Simulation summary

Task: estimate the r2SCAN meta-GGA result for Pd4CuNiIn6 in I4/mmm.
Answer: elastic constant C33 150.5 GPa, elastic constant C44 55.75 GPa, Poisson's ratio (Hill average) 0.378, longitudinal speed of sound in a polycrystal 4.127 km/s, transverse speed of sound in a polycrystal 1.828 km/s and elastic Debye temperature 239.2 K

Q: What does DFT (PBEsol) give for Cu5Co2 in Immm, #71?
A: The volume is 11.1 Å³/atom.